Within DD-RSH-CAM, the H interstitial (H(i)) in KTP-type potassium germanyl phosphate is found to have a transition level above valence band (+1/-1) of 6.23 eV and a transition level below conduction band (+1/-1) of 2.02 eV. Al on the Zn site (Al(Zn)) in Ag2ZnIn2S5 (Cm, #8) was studied in r2SCAN with HSE06 band edges, where its transition level above valence band (+1/0) equals 1.22 eV and its transition level below conduction band (+1/0) equals 0.02 eV. Within r2SCAN, a F–H defect pair (F(O)–H(i)) in wurtzite beryllium oxide (remark: some electrons of F_O–H_i(-4) may be the host's own; F_O–H_i(-4) may not be converged) is found to have a transition level above valence band (-2/-4) of 8.35 eV. A Ga-on-N antisite (Ga(N)) in Mg2GaPN4 (Pmn2_1, #31) (on the 4b lattice site at 0.22, 0.81, 0.09) was studied in DD-RSH-CAM (remark: further charges may be stable), where its transition level above valence band (+4/+3) equals 1.04 eV, its transition level below conduction band (+4/+3) equals 3.87 eV, its transition level above valence band (+3/+2) equals 1.56 eV, its transition level below conduction band (+3/+2) equals 3.35 eV, its transition level above valence band (+2/+1) equals 2.04 eV and its transition level below conduction band (+2/+1) equals 2.87 eV.